crystal & space group & theory & unit cell volume [Å³] & number of atoms in the cell \\
\hline
WRh3Pt & P-1 & r2SCAN meta-GGA & 143.8 & 10 \\
trigonal ordered SnS$_{1.2}$Te$_{0.8}$ & P3m1 & rev-vdW-DF2 & 393.7 & 15 \\